monoclinic Ba2CoO4 (space group P21/c) by r2SCAN+U → me* (DOS) 9.0 m_e, effective density of states in the conduction band at 300 K 6.8e+20 cm^-3, separation between the lowest conduction band and the next one of the same spin 0.00 eV, hole effective mass 9.5 m_e, hole density-of-states effective mass 8.6 m_e, Nv at 300 K 6.4e+20 cm^-3
monoclinic Nb3O7F (space group Cm) by r2SCAN → me* (DOS) 1.5 m_e, effective density of states in the conduction band at 300 K 4.5e+19 cm^-3, energy offset of the second conduction band from the first 0.11 eV, hole effective mass 2.1 m_e, hole density-of-states effective mass 3.6 m_e, Nv at 300 K 1.7e+20 cm^-3
cubic H (space group Pa-3) by r2SCAN+rVV10 → me* (DOS) 2.1 m_e, effective density of states in the conduction band at 300 K 7.7e+19 cm^-3, energy offset of the second conduction band from the first 0.00 eV, hole effective mass 4.0 m_e, hole density-of-states effective mass 21 m_e, Nv at 300 K 2.4e+21 cm^-3
gamma-glycine (C2H5O2N) (space group P31) by r2SCAN+rVV10 → me* (DOS) 2.6 m_e, effective density of states in the conduction band at 300 K 1.1e+20 cm^-3, energy offset of the second conduction band from the first 0.26 eV, hole effective mass 7.7 m_e, hole density-of-states effective mass 20 m_e, Nv at 300 K 2.2e+21 cm^-3
monoclinic K2SiSe3 (space group C2/m) by r2SCAN+rVV10 → me* (DOS) 0.92 m_e, effective density of states in the conduction band at 300 K 2.2e+19 cm^-3, energy offset of the second conduction band from the first 1.08 eV, hole effective mass 1.8 m_e, hole density-of-states effective mass 1.8 m_e, Nv at 300 K 5.9e+19 cm^-3
C13H15NO4S (space group P21) by r2SCAN+rVV10 → me* (DOS) 4.5 m_e, effective density of states in the conduction band at 300 K 2.4e+20 cm^-3, energy offset of the second conduction band from the first 0.07 eV, hole effective mass 14 m_e, hole density-of-states effective mass 14 m_e, Nv at 300 K 1.3e+21 cm^-3
LuVO4 (space group Cmcm) by r2SCAN → me* (DOS) 1.5 m_e, effective density of states in the conduction band at 300 K 4.5e+19 cm^-3, energy offset of the second conduction band from the first 0.28 eV, hole effective mass 2.0 m_e, hole density-of-states effective mass 4.7 m_e, Nv at 300 K 2.6e+20 cm^-3
hexagonal Y3MnGaS7 (space group P63) by r2SCAN → me* (DOS) 2.9 m_e, effective density of states in the conduction band at 300 K 1.2e+20 cm^-3, separation between the lowest conduction band and the next one of the same spin 0.01 eV, hole effective mass 2.6 m_e, hole density-of-states effective mass 4.0 m_e, Nv at 300 K 2e+20 cm^-3
monoclinic Li2Ga2Te3Se (space group C2) by r2SCAN+rVV10 → me* (DOS) 0.92 m_e, effective density of states in the conduction band at 300 K 2.2e+19 cm^-3, energy offset of the second conduction band from the first 0.06 eV, hole effective mass 0.55 m_e, hole density-of-states effective mass 0.81 m_e, Nv at 300 K 1.8e+19 cm^-3
tetragonal Ba4SrF10 (space group I4/m) by r2SCAN → me* (DOS) 0.52 m_e, effective density of states in the conduction band at 300 K 9.4e+18 cm^-3, energy offset of the second conduction band from the first 0.55 eV, hole effective mass 10 m_e, hole density-of-states effective mass 23 m_e, Nv at 300 K 2.7e+21 cm^-3
PbNi3(P2O7)2 (space group P21/c) by r2SCAN+U → me* (DOS) 13 m_e, effective density of states in the conduction band at 300 K 1.2e+21 cm^-3, separation between the lowest conduction band and the next one of the same spin 0.00 eV, hole effective mass 13 m_e, hole density-of-states effective mass 11 m_e, Nv at 300 K 9e+20 cm^-3
BiInSe (space group Pnma) by r2SCAN+rVV10 → me* (DOS) 0.19 m_e, effective density of states in the conduction band at 300 K 2.2e+18 cm^-3, energy offset of the second conduction band from the first 0.59 eV, hole effective mass 0.60 m_e, hole density-of-states effective mass 1.6 m_e, Nv at 300 K 5.1e+19 cm^-3
CdZn2Cl6 (space group C2/c) by r2SCAN+rVV10 → me* (DOS) 0.48 m_e, effective density of states in the conduction band at 300 K 8.4e+18 cm^-3, energy offset of the second conduction band from the first 0.91 eV, hole effective mass 4.1 m_e, hole density-of-states effective mass 5.9 m_e, Nv at 300 K 3.6e+20 cm^-3
monoclinic BaSnSiSe4 (space group P21/m) by r2SCAN+rVV10 → me* (DOS) 0.61 m_e, effective density of states in the conduction band at 300 K 1.2e+19 cm^-3, energy offset of the second conduction band from the first 0.29 eV, hole effective mass 1.5 m_e, hole density-of-states effective mass 4.0 m_e, Nv at 300 K 2e+20 cm^-3
monoclinic Na2CaPuCl8 (space group P2/m) by r2SCAN+rVV10 → me* (DOS) 10 m_e, effective density of states in the conduction band at 300 K 8.4e+20 cm^-3, separation between the lowest conduction band and the next one of the same spin 0.06 eV, absolute energy difference between the majority- and minority-spin conduction band edges 1.10 eV, hole effective mass 16 m_e, hole density-of-states effective mass 8.0 m_e
monoclinic CaCrO2Br (space group C2/m) by r2SCAN+U → me* (DOS) 9.6 m_e, effective density of states in the conduction band at 300 K 7.5e+20 cm^-3, separation between the lowest conduction band and the next one of the same spin 0.33 eV, hole effective mass 3.4 m_e, hole density-of-states effective mass 11 m_e, Nv at 300 K 9.7e+20 cm^-3
rhombohedral Ba7Ti2Ta4O21 (space group R-3m) by r2SCAN → me* (DOS) 3.5 m_e, effective density of states in the conduction band at 300 K 1.6e+20 cm^-3, energy offset of the second conduction band from the first 0.00 eV, hole effective mass 2.7 m_e, hole density-of-states effective mass 2.4 m_e, Nv at 300 K 9.3e+19 cm^-3
monoclinic C13H13BrN2O5 (space group P21) by r2SCAN+rVV10 → me* (DOS) 24 m_e, effective density of states in the conduction band at 300 K 3e+21 cm^-3, energy offset of the second conduction band from the first 0.00 eV, hole effective mass 12 m_e, hole density-of-states effective mass 11 m_e, Nv at 300 K 9.3e+20 cm^-3
trigonal Cs3BiV2O8 (space group P-3m1) by r2SCAN → me* (DOS) 20 m_e, effective density of states in the conduction band at 300 K 2.3e+21 cm^-3, energy offset of the second conduction band from the first 0.00 eV, hole effective mass 6.9 m_e, hole density-of-states effective mass 8.6 m_e, Nv at 300 K 6.4e+20 cm^-3
Rb2SrCl4 (space group Pbam) by r2SCAN+rVV10 → me* (DOS) 0.49 m_e, effective density of states in the conduction band at 300 K 8.6e+18 cm^-3, energy offset of the second conduction band from the first 0.59 eV, hole effective mass 4.2 m_e, hole density-of-states effective mass 4.0 m_e, Nv at 300 K 2e+20 cm^-3
Na2Ce2Br7 (space group Imm2) by r2SCAN+U → me* (DOS) 17 m_e, effective density of states in the conduction band at 300 K 1.7e+21 cm^-3, separation between the lowest conduction band and the next one of the same spin 0.09 eV, absolute energy difference between the majority- and minority-spin conduction band edges 0.37 eV, hole effective mass 44 m_e, hole density-of-states effective mass 15 m_e
cubic Na6BaI8 (space group Fm-3m) by r2SCAN+rVV10 → me* (DOS) 0.29 m_e, effective density of states in the conduction band at 300 K 4e+18 cm^-3, energy offset of the second conduction band from the first 0.33 eV, hole effective mass 2.1 m_e, hole density-of-states effective mass 5.2 m_e, Nv at 300 K 3e+20 cm^-3
monoclinic Rb2KTlF4 (space group P2/m) by r2SCAN → me* (DOS) 0.73 m_e, effective density of states in the conduction band at 300 K 1.6e+19 cm^-3, energy offset of the second conduction band from the first 0.91 eV, hole effective mass 3.4 m_e, hole density-of-states effective mass 4.9 m_e, Nv at 300 K 2.7e+20 cm^-3
monoclinic LiSrC3O3N3 (space group C2/c) by r2SCAN → me* (DOS) 4.4 m_e, effective density of states in the conduction band at 300 K 2.3e+20 cm^-3, energy offset of the second conduction band from the first 0.04 eV, hole effective mass 6.0 m_e, hole density-of-states effective mass 9.2 m_e, Nv at 300 K 7e+20 cm^-3